Simulation summary

orthorhombic ordered BaZn₂AlSi₀.₅Ge₀.₅ (Amm2) by r2SCAN meta-GGA -> volume of the unit cell 434.5 Å³, number of atoms in the cell 20
cubic HfSiO₄ (F4̄3m) by GGA-PBEsol -> conventional cell volume 551.4 Å³, number of atoms in the cell 24, volume per atom 22.98 Å³
monoclinic AlIn₂ScN₄ (C2) by r2SCAN+D3(BJ)-ATM -> unit cell volume 359.7 Å³, number of formula units Z 4, volume per atom 11.24 Å³
tetragonal AlFe₇ (P4/mmm) by r2SCAN meta-GGA -> unit cell volume 95.20 Å³, number of atoms in the cell 8
tetragonal CsO₂ by optB88-vdW -> volume of the conventional unit cell 137.2 Å³, number of formula units Z 2
orthorhombic ordered Ga₀.₂₅In₀.₇₅P₀.₅Sb₀.₅ (Amm2) by r2SCAN meta-GGA -> unit cell volume 459.5 Å³, number of atoms in the cell 16, volume per atom 28.72 Å³
tetragonal GaIn₂Sb₃ (P4̄m2) by GGA-PBEsol -> unit cell volume 390.6 Å³, number of atoms in the cell 12
Ag8MnSe6 (Pmn21) by r2SCAN meta-GGA -> volume of the conventional unit cell 667.2 Å³, number of atoms in the cell 30
tetragonal Mg₄SeTe₃ (P4̄m2) by GGA-PBE -> unit cell volume 263.8 Å³, number of formula units Z 1, volume per atom 32.97 Å³
rhombohedral Ga₂InBSb₄ (R3m) by GGA-PBEsol -> volume of the conventional unit cell (hexagonal axes, 24 atoms) 652.5 Å³
hexagonal Al₂CuNi₃ (P6̄m2) by AM05 -> unit-cell volume (6 atoms) 69.03 Å³
tetragonal InU (P4/mmm) by r2SCAN meta-GGA -> unit cell volume 45.30 Å³, number of atoms in the cell 2
Ni2Sc2O5 (P-1) by r2SCAN+U -> cell volume (36 atoms) 366.1 Å³, volume per atom 10.17 Å³
monoclinic Mn₃MgSeTe₃ (C2) by DFT-LDA -> conventional cell volume (16 atoms) 426.6 Å³
monoclinic AuCdZr₂ (P2₁/m) by PET-OMat-S (machine-learned potential) -> cell volume 339.7 Å³, number of formula units Z 4
ScBi2MnO6 (R3) by GGA-PBE -> unit cell volume (hexagonal axes) 401.0 Å³, number of atoms in the cell 30